r2SCAN meta-GGA run on EuMoO4 (space group I41/a), at 600 K finished: cutoff frequency for 50% of the phonon heat transport in 100 nm grains = 64 cm⁻¹, cutoff frequency for 90% of the phonon heat transport in 100 nm grains = 290 cm⁻¹
r2SCAN meta-GGA run on rhombohedral MgIn2HfO6 (space group R3), T = 600 K finished: cutoff frequency for 50% of the phonon heat transport in 100 nm grains = 67 cm⁻¹, cutoff frequency for 90% of the phonon heat transport in 100 nm grains = 169 cm⁻¹
r2SCAN meta-GGA run on trigonal SrCa2S3 (space group P-3m1), T = 300 K finished: cutoff frequency for 50% of the phonon heat transport in 100 nm grains = 114 cm⁻¹, cutoff frequency for 90% of the phonon heat transport in 100 nm grains = 212 cm⁻¹
r2SCAN+U run on tetragonal Zn2CoO4 (space group P4_122), T = 300 K finished: cutoff frequency for 50% of the phonon heat transport in 100 nm grains = 74 cm⁻¹, cutoff frequency for 90% of the phonon heat transport in 100 nm grains = 172 cm⁻¹
r2SCAN+rVV10 run on rhombohedral HfSnO3 (space group R-3), T = 600 K finished: cutoff frequency for 50% of the phonon heat transport in 100 nm grains = 48 cm⁻¹, cutoff frequency for 90% of the phonon heat transport in 100 nm grains = 119 cm⁻¹
r2SCAN meta-GGA run on tetragonal La2CuZnAs2O2 (space group P-4m2), T = 300 K finished: cutoff frequency for 50% of the phonon heat transport in 100 nm grains = 79 cm⁻¹, cutoff frequency for 90% of the phonon heat transport in 100 nm grains = 374 cm⁻¹
r2SCAN meta-GGA run on DyGaO3 (space group Pnma), at 600 K finished: cutoff frequency for 50% of the phonon heat transport in 100 nm grains = 74 cm⁻¹, cutoff frequency for 90% of the phonon heat transport in 100 nm grains = 342 cm⁻¹
r2SCAN meta-GGA run on matlockite-type TbOCl, T = 600 K finished: cutoff frequency for 50% of the phonon heat transport in 100 nm grains = 106 cm⁻¹, cutoff frequency for 90% of the phonon heat transport in 100 nm grains = 448 cm⁻¹
r2SCAN meta-GGA run on tetragonal RbTlMgF4 (space group I4mm), T = 300 K finished: cutoff frequency for 50% of the phonon heat transport in 100 nm grains = 118 cm⁻¹, cutoff frequency for 90% of the phonon heat transport in 100 nm grains = 344 cm⁻¹
r2SCAN+rVV10 run on β-HfNCl, T = 300 K finished: cutoff frequency for 50% of the phonon heat transport in 100 nm grains = 102 cm⁻¹, cutoff frequency for 90% of the phonon heat transport in 100 nm grains = 195 cm⁻¹
r2SCAN+rVV10 run on orthorhombic Rb2TiP2 (space group Ibam), T = 300 K finished: cutoff frequency for 50% of the phonon heat transport in 100 nm grains = 83 cm⁻¹, cutoff frequency for 90% of the phonon heat transport in 100 nm grains = 356 cm⁻¹
r2SCAN meta-GGA run on triclinic Cu2InAlSe2S2 (space group P1), T = 300 K finished: cutoff frequency for 50% of the phonon heat transport in 100 nm grains = 42 cm⁻¹, cutoff frequency for 90% of the phonon heat transport in 100 nm grains = 69 cm⁻¹
r2SCAN+U run on monoclinic Mg5CoO6 (space group C2/m), T = 600 K finished: cutoff frequency for 50% of the phonon heat transport in 100 nm grains = 162 cm⁻¹, cutoff frequency for 90% of the phonon heat transport in 100 nm grains = 424 cm⁻¹
r2SCAN+rVV10 run on monoclinic SrHfTe3 (space group C2/m), T = 300 K finished: cutoff frequency for 50% of the phonon heat transport in 100 nm grains = 34 cm⁻¹, cutoff frequency for 90% of the phonon heat transport in 100 nm grains = 104 cm⁻¹
r2SCAN meta-GGA run on alpha-PbAlO(BO3), T = 300 K finished: cutoff frequency for 50% of the phonon heat transport in 100 nm grains = 63 cm⁻¹, cutoff frequency for 90% of the phonon heat transport in 100 nm grains = 355 cm⁻¹
r2SCAN+rVV10 run on rhombohedral K4CdAs2 (space group R-3m), T = 300 K finished: cutoff frequency for 50% of the phonon heat transport in 100 nm grains = 35 cm⁻¹, cutoff frequency for 90% of the phonon heat transport in 100 nm grains = 88 cm⁻¹
r2SCAN meta-GGA run on tetragonal RbLiS (space group P4/nmm), T = 300 K finished: cutoff frequency for 50% of the phonon heat transport in 100 nm grains = 48 cm⁻¹, cutoff frequency for 90% of the phonon heat transport in 100 nm grains = 181 cm⁻¹
r2SCAN+U run on triclinic Cs2RbV3F12 (space group P-1), T = 300 K finished: cutoff frequency for 50% of the phonon heat transport in 100 nm grains = 105 cm⁻¹, cutoff frequency for 90% of the phonon heat transport in 100 nm grains = 414 cm⁻¹
r2SCAN meta-GGA run on orthorhombic BaSrSn (space group Pnma), T = 600 K finished: cutoff frequency for 50% of the phonon heat transport in 100 nm grains = 34 cm⁻¹, cutoff frequency for 90% of the phonon heat transport in 100 nm grains = 82 cm⁻¹
r2SCAN+U run on tetragonal Cr2MoO6 (space group P4_2/mnm), T = 600 K finished: cutoff frequency for 50% of the phonon heat transport in 100 nm grains = 126 cm⁻¹, cutoff frequency for 90% of the phonon heat transport in 100 nm grains = 309 cm⁻¹
r2SCAN meta-GGA run on rhombohedral RbEuO2 (space group R-3m), T = 600 K finished: cutoff frequency for 50% of the phonon heat transport in 100 nm grains = 84 cm⁻¹, cutoff frequency for 90% of the phonon heat transport in 100 nm grains = 174 cm⁻¹
r2SCAN+U run on BiFeSbO6 (space group P-3), at 300 K finished: cutoff frequency for 50% of the phonon heat transport in 100 nm grains = 64 cm⁻¹, cutoff frequency for 90% of the phonon heat transport in 100 nm grains = 234 cm⁻¹
r2SCAN meta-GGA run on Cu2InGaS4 (space group I-4), at 300 K finished: cutoff frequency for 50% of the phonon heat transport in 100 nm grains = 49 cm⁻¹, cutoff frequency for 90% of the phonon heat transport in 100 nm grains = 89 cm⁻¹
r2SCAN+U run on AgFeO2 (space group C2/c), at 600 K finished: cutoff frequency for 50% of the phonon heat transport in 100 nm grains = 110 cm⁻¹, cutoff frequency for 90% of the phonon heat transport in 100 nm grains = 275 cm⁻¹